DFT results

Ge (Ia3̄, no. 206)
functional: GGA-PBE
volume of the unit cell: 351.7 Å³
number of atoms in the cell: 16

PtKRbTe₂ (Imm2, no. 44)
functional: r²SCAN
unit cell volume: 341.3 Å³
number of formula units Z: 2

Zn3OF4 (Cc)
functional: r²SCAN
cell volume: 371.5 Å³
number of formula units Z: 4

villiaumite (NaF)
functional: PET-OMATPES (a learned potential that was trained on r2SCAN), at its own relaxed structure and not DFT's
unit cell volume (Z = 4): 95.44 Å³

Cr2O3 (R-3c)
functional: GGA-PBEsol
volume of the unit cell (hexagonal axes, 30 atoms): 279.5 Å³

VNbO₅ (Pmn2₁, no. 31)
functional: GGA-PBE
unit cell volume: 190.0 Å³
number of formula units Z: 2

C₈H₂₁NO₃Se (P1̄, no. 2)
functional: r2SCAN+rVV10
cell volume V: 535.2 Å³
number of formula units Z: 2

Sn6CSe2 (C2/m)
functional: r²SCAN
unit cell volume: 451.4 Å³
number of atoms in the cell: 18

HfNTe (Pmmn, no. 59)
functional: r2SCAN+rVV10
unit cell volume (Z = 2): 140.4 Å³

RuScMg₂O₆ (Pc, no. 7)
functional: r²SCAN
unit cell volume: 214.6 Å³
number of formula units Z: 2

BiInTe (P-3m1)
functional: r2SCAN+rVV10
volume of the unit cell (6 atoms): 218.7 Å³
volume per atom: 36.45 Å³

Cu₄MgCaSi₂Se₆Te₂ (Cm, no. 8)
functional: HSE
cell volume: 772.6 Å³
number of atoms in the cell: 32
volume per atom: 24.14 Å³

Sn₂ZnHgAs₄ (I4̄, no. 82)
functional: PET-OMAD-S (machine-learned potential)
unit cell volume: 424.3 Å³
number of formula units Z: 2

BiCaNa (Pnma, no. 62)
functional: r²SCAN
cell volume (Z = 4): 367.4 Å³

face-centered cubic Cu
functional: r²SCAN
unit cell volume (4 atoms): 45.71 Å³

AlBAs₂ (R3m, no. 160)
functional: GGA-PBE
volume of the conventional unit cell (hexagonal axes, Z = 3): 224.4 Å³